Formula & Symmetry & Case & experimental value & Functional & Remark & Result \\
\hline
hexagonal LuYPd4Al2 & #187 & - & - & PET-OMat-S (machine-learned potential) & without LO-TO splitting & highest zone-center phonon frequency 281 cm-1 \\
an amorphous solid of 67.5% SiO2, 32.5% Na2O by moles & - & - & - & r²SCAN+rVV10 & a learned potential made the glass & harmonic heat capacity (100 K) 0.374 J/(g K); harmonic heat capacity (150 K) 0.542 J/(g K); harmonic heat capacity (200 K) 0.667 J/(g K); harmonic heat capacity (250 K) 0.764 J/(g K); harmonic heat capacity (300 K) 0.842 J/(g K); harmonic heat capacity (400 K) 0.956 J/(g K) \\
3C-SiC & F-43m & +2.25% shear strain between [110] and [001] & - & Tersoff (force field) & - & energy relative to the unstrained cell 3.400 meV/atom; shear stress 4.934 GPa \\
Y2Ni12As7 & P-6 & - & - & r2SCAN & - & bulk modulus 159 GPa \\
monoclinic B2TeS2 & #11 & - & - & r²SCAN+rVV10 & - & net magnetic moment 0.00 μB/atom \\
SrGa2Te2Se2 & Cccm & at 600 K & - & r²SCAN+rVV10 & - & frequency below which heat is carried in 100 nm grains (50%) 40 cm-1; frequency below which heat is carried in 100 nm grains (90%) 111 cm-1 \\
triclinic C10H12N2NiO6S2 & #2 & - & - & r²SCAN+rVV10 & - & magnetisation 0.075 T \\
BaCa3(CO3)4 & R32 & - & - & r2SCAN & - & electron mass (in the ab plane) 1.4 m_e; electron mass (along c) 2.7 m_e \\
hexagonal Sc3AlO & #194 & - & - & r2SCAN & - & resistivity times mean free path along worst axis 24.4 ×10⁻¹⁶ Ω m²; spin polarisation of current 4 % \\
tetragonal S2O5F2 & #114 & - & - & r²SCAN+rVV10 & - & net magnetic moment 0.00 μB/atom \\
a-La2O3 on GaN (0001) & - & - & the interface of GaN with La2O3: valence band offset 1.9 eV (GaN's edge is the higher, MBE film, XPS) & r²SCAN with dielectric-dependent hybrid r²SCAN band edges & a learned potential made the glass; this method failed its lab check & hole barrier 0.21 eV; photoemission threshold 5.17 eV \\
CdGa18P18S & P1 & - & - & r²SCANh & - & static dielectric constant 11.0 \\
rhombohedral GeAs3 & #166 & - & - & r²SCAN+rVV10 & - & electrons per atom (filled shells, Ge 4s) 1.6; band centre from the Fermi level (filled shells, Ge 4s) -7.94 eV; electrons per atom (filled shells, Ge 4p) 2.4; band centre from the Fermi level (filled shells, Ge 4p) -3.84 eV; electrons per atom (filled shells, As 4s) 1.7; band centre from the Fermi level (filled shells, As 4s) -10.89 eV \\
F-43m AlSb (110) with a Pm-3m LaPb3 (110) overlayer & - & - & - & r²SCAN+rVV10 & - & shortest distance across 2.80 Å; interface dipole -1.27 eV \\
rhombohedral La2ZnPtO6 & #148 & - & - & r2SCAN & - & highest phonon frequency 675 cm-1; highest longitudinal phonon frequency at gamma 664 cm-1; mean phonon frequency 297 cm-1; Debye temperature of the mean phonon frequency 571 K; widest phonon gap 45 cm-1; zero point energy 55.3 meV/atom \\
Mg4SnSe2Te3 & R3m & +2% biaxial strain in the (0001) plane & - & PBEsol & - & energy relative to the unstrained cell 5.584 meV/atom; mean in-plane stress, positive in tension 1.769 GPa \\